Computed values

HSE06 with spin-orbit coupling where it matters, averaged at 300 K, over all directions run on Mn₃CrO₄ (Cmmm), carriers: holes (remark: without spin-orbit coupling) finished: HSE06 mean hole effective mass m_h* = 2.78 m0